First-principles data

When Ti2Si2O7 (Fdd2, #43) is calculated with r2SCAN+U, the magnetic moment is 0.00 μB/formula unit.
When Na4Co3O8 (P1, #1) is calculated with r2SCAN (remark: the magnetic order is undecided), the magnetic moment is 0.00 μB/formula unit.
When CdZnSe2 (P-4m2, #115) is calculated with r2SCAN, the magnetic moment is 0.00 μB/formula unit.
When NaSc3O5 (C2/m, #12) is calculated with r2SCAN+rVV10, the magnetic moment is 0.00 μB/formula unit.
We ran r2SCAN on CaZrMn4Si4 (P4/mmm, #123) and found that its magnetic moment is 0.00 μB/formula unit.
We ran r2SCAN+U on MnFeO(PO4) (C2/c, #15) and found that its magnetic moment is 0.00 μB/formula unit.
We ran r2SCAN+U+rVV10 on Cr2MoO8 (Cmm2, #35) and found that its magnetic moment is 0.00 μB/formula unit.
We ran r2SCAN on NaScSe2 (Fd-3m, #227) and found that its magnetic moment is 0.00 μB/formula unit.